{"compound": "GaInBP3", "space_group": "#186", "system": "(0001) biaxial strain, ε = -2%", "method": "PET-OMAD-S (machine-learned potential)", "min. optical phonon freq. at Γ (imag. as negative) [cm^-1]": 36.88}
{"compound": "Ru3Ti2Zr", "space_group": "#123", "method": "r2SCAN", "min. optical phonon freq. at Γ (imag. as negative) [cm^-1]": 100.8}
{"compound": "Al3NiW2", "space_group": "#166", "method": "r2SCAN", "min. optical phonon freq. at Γ (imag. as negative) [cm^-1]": 120.0}
{"compound": "B-Ta2O5", "method": "r2SCAN", "min. optical phonon freq. at Γ (imag. as negative) [cm^-1]": 85.35, "ε_∞ (isotropic average)": 5.133, "orientationally averaged refractive index in the long-wavelength limit": 2.266, "experimental value": "Ta2O5 (phase not stated): electronic permittivity = 4.84 (refractive index squared), refractive index = 2.27 (at 488 nm)"}
{"compound": "InCrHf2", "space_group": "#123", "system": "+2.4% [100] uniaxial strain, lateral dimensions fixed", "method": "PET-OMat-S (machine-learned potential)", "min. optical phonon freq. at Γ (imag. as negative) [cm^-1]": 71.67}
{"compound": "W3S8O", "space_group": "#65", "system": "P = 2 GPa", "method": "GFN1-xTB (tight binding)", "min. optical phonon freq. at Γ (imag. as negative) [cm^-1]": -504.9}
{"compound": "MgBa5", "space_group": "#189", "method": "MACE-MPA-0 (machine-learned potential)", "min. optical phonon freq. at Γ (imag. as negative) [cm^-1]": -33.82}
{"compound": "Bi2GaIn", "space_group": "#156", "method": "PET-OMAD-S (machine-learned potential)", "remark": "metallic, and in good metals electrons carry most of the heat; the lattice part leaves out scattering by electrons, so may be too high", "min. optical phonon freq. at Γ (imag. as negative) [cm^-1]": 22.33, "lattice thermal conductivity (κ_xx + κ_yy + κ_zz)/3 at 300 K [W/(m·K)]": 2.491, "basal-plane (⊥ c) lattice thermal conductivity at T = 300 K [W/(m·K)]": 2.398, "lattice thermal conductivity in the c direction at 300 K [W/(m·K)]": 2.678, "mean phonon thermal conductivity κ_ph at 300 K, excluding phonon-isotope scattering [W/(m·K)]": 2.494}
{"compound": "CoAgCuBr4", "space_group": "#82", "method": "PBEsol", "min. optical phonon freq. at Γ (imag. as negative) [cm^-1]": 35.69}
{"compound": "Cu3W", "space_group": "#221", "system": "keeping the WRu3 lattice", "method": "N12", "remark": "doubtful", "min. optical phonon freq. at Γ (imag. as negative) [cm^-1]": 51.27}
{"compound": "Cs2Sn2PSb", "space_group": "P3m1", "method": "HSE06", "min. optical phonon freq. at Γ (imag. as negative) [cm^-1]": 33.16}
{"compound": "Ga2In2Ba", "space_group": "#139", "method": "MACE-MPA-0 (machine-learned potential)", "min. optical phonon freq. at Γ (imag. as negative) [cm^-1]": 42.72}
{"compound": "Cu2YBaGe2", "space_group": "#164", "method": "PBEsol", "min. optical phonon freq. at Γ (imag. as negative) [cm^-1]": 67.82}
{"compound": "B2PAs", "space_group": "#115", "system": "P = 4 GPa", "method": "SOGGA11", "min. optical phonon freq. at Γ (imag. as negative) [cm^-1]": 232.3}
{"compound": "PbSrF6", "space_group": "#148", "system": "sheared by +2.25% between the [1-100] and [11-20] axes", "method": "r2SCAN", "min. optical phonon freq. at Γ (imag. as negative) [cm^-1]": 38.17, "ε_∞ (isotropic average)": 1.958, "orientationally averaged refractive index in the long-wavelength limit": 1.399}
{"compound": "CdPt5", "space_group": "#65", "method": "r2SCAN", "min. optical phonon freq. at Γ (imag. as negative) [cm^-1]": 89.39}